DFT results

* GdMoB4 (Pbam), (110) surface: r2SCAN meta-GGA surface energy 2.63 J/m²
* K2Na(NH2)3 (P42/m, tetragonal): r2SCAN meta-GGA shear modulus 9.6 GPa, Young's modulus 24.5 GPa, Poisson ratio 0.27, density 1.65 g/cm³, hydrostatic bulk modulus 17.9 GPa, universal anisotropy index 0.09
* amorphous Sn0.9Si0.1O2 on 4H-SiC: r2SCAN with hybrid band edges (remark: a learned potential made the glass; this method failed a lab check: barrier for electrons) electron barrier -1.979 eV
* AgTaWO6 (R3, rhombohedral): r2SCAN+rVV10 theoretical band gap 2.03 eV